First-principles data

Na5TlBr6 [C2/m] by r2SCAN+rVV10 shifted to the HSE06 gap => refractive index in the long-wavelength limit 1.80, electronic contribution to the dielectric constant 3.25, real part of the complex refractive index at 589 nm 1.85, birefringence Δn at long wavelengths 0.006, birefringence Δn at 589 nm 0.007, Abbe number 26